Computed values

orthorhombic Ca1 In5 Pd2 (Immm, no. 71) was studied in r2SCAN, where its d_NN(Pd–In) equals 2.65 Å and its d_NN(Ca–Pd) equals 3.41 Å.
Within r2SCAN, orthorhombic As4 Ca2 Rh3 (Fmmm, no. 69) is found to have a d_NN(Rh–As) of 2.44 Å and a d_NN(Ca–As) of 3.11 Å.
Within r²SCAN+rVV10, monoclinic Bi2 In1 Mg2 (P21/m, no. 11) is found to have a d_NN(Mg–Bi) of 2.92 Å and a d_NN(In–Bi) of 3.05 Å.
Within r²SCAN+rVV10, tetragonal Ag2 Cs1 Sr1 Te4 (I4mm, no. 107) is found to have a d_NN(Ag–Te) of 2.81 Å, a nearest-neighbour spacing d(Te–Te) of 3.18 Å, a d_NN(Sr–Te) of 3.37 Å and a d_NN(Cs–Te) of 3.74 Å.